According to r2SCAN+U, triclinic CaNiP2O7 (P-1) has an electric field gradient (EFG) V_zz at calcium nuclei of 4.62 ×10²¹ V/m², an asymmetry parameter η of the Ca EFG tensor of 0.87, a magnitude of the Ca quadrupole coupling constant of 4.56 MHz, a highest-frequency Ca NQR line of 0.897 MHz, an electric field gradient (EFG) V_zz at nickel nuclei of 4.36 ×10²¹ V/m² and an asymmetry parameter η of the Ni EFG tensor of 0.02.
At the HSE06 + spin-orbit coupling level, conduction electrons in monoclinic TeSe3O9 (Cc) shows a largest ratio of power factor to scattering time at 300 K of 5.4 ×10¹⁰ W/(m K² s), a largest ratio of power factor to scattering time at 600 K of 7.3 ×10¹⁰ W/(m K² s) and a largest ratio of power factor to scattering time at 900 K of 6.8 ×10¹⁰ W/(m K² s).
According to r2SCAN meta-GGA, tetragonal intermetallic Ca2PdPt4Ga3 (P-4m2) has a reflectivity for light of wavelength 450 nm of 51 %, a reflectivity for light of wavelength 550 nm of 54 %, a reflectivity for light of wavelength 633 nm of 58 % and a reflectivity for light of wavelength 650 nm of 59 %.
At the HSE06 hybrid DFT level, tetragonal scandium titanium tantalum carbide ScTi2TaC4 (I4/mmm) shows a computed E_gap of 0.00 eV.
According to r2SCAN meta-GGA, the (100) surface of tetragonal cesium sodium copper sulfide CsNa2CuS2 (I4/mmm) (4.9 Å film) has a surface IP of 3.33 eV.
At the r2SCAN meta-GGA level, triclinic aluminum niobium oxide Al2NbO5 (P-1) shows a computed E_gap of 0.58 eV.
At the r2SCAN+rVV10 level, monoclinic HfTe3 (hafnium tritelluride) (P2_1/m) (at 600 K) shows a force from third-order IFCs as % of that from second-order IFCs at classical thermal displacements of 26, a four-phonon scattering as a percentage of all scattering of heat-carrying phonons of 9 and a tunnelling contribution as a percentage of thermal conductivity of 5.
At the r2SCAN meta-GGA level, orthorhombic lanthanum nickel silicide La3NiSi2 (Pnma) shows a shortest Ni–Si distance of 2.51 Å, a shortest La–Ni distance of 2.95 Å and a shortest La–Si distance of 3.05 Å.